Calculated properties

Crystal  Symmetry  Method  Result
Y2TaRh4Ge3  P-4m2  r²SCAN  volume of the unit cell (10 atoms) 179.0 Å³
CuMnP₂Se₆  P1  r2SCAN+rVV10  volume of the unit cell (10 atoms) 226.2 Å³; volume per atom 22.62 Å³
TiCoCu  Cmcm  r²SCAN  volume of the unit cell (Z = 4) 148.3 Å³; volume per atom 12.36 Å³
Hf4TeSe3  C2  mBEEF  volume of the unit cell 316.9 Å³; number of atoms in the cell 16